SnBaS2 in P2_1/c, negative charge carriers (e⁻) by HSE06 with spin–orbit coupling => Seebeck coefficient at 600 K (doping 1e+18 per cm³) -625 μV/K, Seebeck coefficient at 600 K (doping 1e+19 per cm³) -427 μV/K, Seebeck coefficient at 600 K (doping 1e+20 per cm³) -237 μV/K, Seebeck coefficient at 600 K (doping 1e+21 per cm³) -80 μV/K
cubic CsSnBr3 in Pm-3m, holes by HSE06 with spin–orbit coupling => Seebeck coefficient at 600 K (doping 1e+18 per cm³) 221 μV/K, Seebeck coefficient at 600 K (doping 1e+19 per cm³) 90 μV/K